Calculated properties

At the DFT (LDA) level, the yttrium cobalt phosphide YCo₂P₂ (space group I4/mmm) shows an elastic stiffness constant C13 of 117.3 GPa, an elastic stiffness constant C33 of 289.9 GPa, an elastic stiffness constant C44 of 131.4 GPa, a maximum atom-resolved spin moment of 0.496 Bohr magnetons, a MAE per atom (> 0 for easy axis) of 0.048 meV per atom and a MAE density (easy axis if positive) of 0.596 MJ/m³.